r²SCAN+D4 predicts that B2P6S12 (P-1, triclinic) has a calculated density of 2.16 g/cm3.
DFT (PBEsol) gives La2YbTh2 (R-3m, rhombohedral) an electrical resistivity due to phonon scattering at 300 K along the least resistive direction of 48.13 μΩ cm, a ratio of the resistivity along the least conductive direction to that along the most conductive of 1.12, an electron-phonon resistivity at 77 K in the Ziman approximation of 11.29 μΩ cm, a phonon-limited (1/ρ)(dρ/dT) at T = 300 K of 0.34 % per K, a τ_Drude(300 K) of 7.6 fs and a Drude plasma frequency ω_p from PBEsol of 3.60 eV.
r²SCAN+rVV10 predicts that Hg3Te2Br2 (I2_13, cubic) has a net magnetic moment μ of 0.00 μB/atom.
r2SCAN meta-GGA gives La2LuSn (P4/mmm, tetragonal) a volume of 30.0 A^3/atom.
r2SCAN meta-GGA predicts that L12 TaIr3 has an electronic density of states near the Fermi level (within about 0.2 eV) of 0.318 states/eV per atom and a Fermi velocity averaged over the Fermi surface of 6.521 10⁵ m/s.
r2SCAN meta-GGA gives Sc6Rh30Ge19 (P-6, hexagonal) (NM calculation) a calculated density of 9.35 g/cm3, a cohesive energy (E_coh) of 5.47 eV/atom and an electronic DOS g(E_F) of 0.357 per eV per atom.
HSE06 hybrid DFT predicts that yellow-phase rubidium tin iodide has a computed lowest direct bandgap of 1.33 eV.
HSE06 hybrid DFT predicts that LuHgSeBr (Cmcm, orthorhombic) has a computed energy gap of 1.39 eV.